Calculated properties

When Ti2PtNiSi2 [R3m] (+2.4% uniaxial strain along [11-20]) is calculated with HSE06 (remark: doubtful: the result may have an error that comes from the set-up or the analysis), the optical absorption threshold at 10 per micron is 1.923 eV, the spectral reflectance at 589 nm is 51.16 %, the index of refraction at 589 nm is 5.789, the optical constant k at λ = 589 nm is 1.147, the index of refraction at 193 nm is 1.948 and the optical constant k at λ = 193 nm is 2.184.
When 2H-YCuO2 [P63/mmc] is calculated with PBEsol, the optical absorption threshold at 10 per micron is 2.854 eV, the spectral reflectance at 589 nm is 18.82 %, the index of refraction at 589 nm is 2.532, the optical constant k at λ = 589 nm is 0.000 and the index of refraction at 193 nm is 1.822.
When tetragonal copper nitroprusside (CuFeC5N6O) is calculated with PBEsol, the optical absorption threshold at 10 per micron is 2.979 eV, the spectral reflectance at 589 nm is 10.54 %, the index of refraction at 589 nm is 1.960, the optical constant k at λ = 589 nm is 0.043, the index of refraction at 193 nm is 1.939 and the optical constant k at λ = 193 nm is 0.889.
We ran OFR2 on Ruddlesden-Popper Ba2ZrO4 [I4/mmm] (+3% uniaxial strain along [001], other dimensions held) and found that its optical absorption threshold at 10 per micron is 4.178 eV, its spectral reflectance at 589 nm is 14.41 %, its index of refraction at 589 nm is 2.224, its optical constant k at λ = 589 nm is 0.000, its index of refraction at 193 nm is 2.127 and its optical constant k at λ = 193 nm is 1.058.